Task: estimate the r²SCAN result for K₂LiAlH₆ in #166.
Answer: unit cell volume (hexagonal axes, Z = 6) 727.8 Å³ and volume per atom 12.13 Å³

Task: estimate the MACE-MPA-0 (machine-learned potential) result for TiCr₅ in #12.
Answer: unit cell volume 149.2 Å³ and number of atoms in the cell 12

Q: What does r²SCAN give for Rh₉IrZn₂ in #123?
A: The conventional cell volume is 164.6 Å³ and the number of formula units Z is 1.

Q: What does PET-OMAD-S (machine-learned potential) give for In₂Ga₂N₃As in #156?
A: The volume of the unit cell is 128.0 Å³ and the number of formula units Z is 1.